crystal, symmetry, case, method, remark, result
CaCd2Ag2, I4/mmm, -, PBEsol, -, volume 22.5 A^3/atom
Be4Sb5I, I-4, -, r²SCAN+rVV10, -, B_0 49 GPa
Nb5TaGe4, P4/m, -, r2SCAN, -, formation enthalpy -0.48 eV/atom
ScZr6N8, Fm-3m, -, r2SCAN, -, net magnetization 0.00 μB/atom
LiRhZrO4, Imma, -, r²SCAN shifted to the HSE06 gap, -, lowest photon energy with direct absorption coefficient α_dir ≥ 1 μm⁻¹ 3.73 eV; theoretical onset energy in excess of the band gap E_g 0.70 eV; lowest photon energy with direct absorption coefficient α_dir ≥ 10 μm⁻¹ 3.98 eV; optical absorption coefficient for vertical transitions at a wavelength of 589 nm 0.00 per μm; photovoltaic efficiency limit of a 0.5 μm film from direct optical transitions 0.5 %
BeAl2P2, P6_3/mmc, -, PBEsol, doubtful: the cell is unstable against strain in DFT, B_0 82 GPa
Cu2Ag3In4, C2/m, -, r2SCAN, -, volume-normalized absorption cross section of a small nanosphere in water (400–700 nm) 14 μm²/μm³; volume-normalized absorption cross section of a small nanosphere in water (700–1350 nm) 2.6 μm²/μm³
Sc5MgNi4, P4/mmm, -, r2SCAN, -, shear elastic modulus 41.3 GPa; elastic modulus (E) 107 GPa; Poisson's ratio σ 0.29; crystallographic density D_x 4.66 g/cm^3; bulk modulus (K) 83.2 GPa; universal anisotropy index A^U 0.34
C14H10N8S2, P-1, -, r²SCAN+rVV10, -, m_h at 7° to [100] 3.3 m_e; hole effective mass at 11° from the normal to the ac plane 8.1 m_e
Bi2S6O21, P-1, "interstitial Li, in the growth that favours it most", r²SCAN with HSE06 band edges, further charges may be stable, formation energy at the VBM for charge state +1 -2.21 eV
Hf2Sb2S7, Imm2, -, r²SCAN+rVV10, -, energy separation ΔE to the next valence band 0.08 eV
Zr8C5N3, R-3m, "one carbon and one nitrogen atom with their lattice sites swapped, charge: 0", r2SCAN, -, formation energy of a close antisite pair -0.04 eV